{"compound": "monoclinic KC3O4N3", "space_group": "C2/m, no. 12", "method": "r²SCAN+SOC", "remark": "The undoped crystal's own electrons and holes change the coefficient by 10 μV/K or more up to 10¹⁸ per cm³ at 900 K, and the second set's often at heavier doping and lower temperature too. Those values hang on the gap, and on giving electrons and holes the same relaxation time. r2SCAN usually makes a gap too narrow. HSE06 gives these bands a gap of 1.61 eV", "undoped conductivity over relaxation time (best conducting, 600 K) [×10¹⁸ per Ω m s]": 0.00019, "undoped conductivity over relaxation time (best conducting, 900 K) [×10¹⁸ per Ω m s]": 0.011, "undoped conductivity over relaxation time (second, 600 K) [×10¹⁸ per Ω m s]": 0.00011, "undoped conductivity over relaxation time (second, 900 K) [×10¹⁸ per Ω m s]": 0.0066, "undoped conductivity over relaxation time (third, 600 K) [×10¹⁸ per Ω m s]": 8e-05, "undoped conductivity over relaxation time (third, 900 K) [×10¹⁸ per Ω m s]": 0.0052}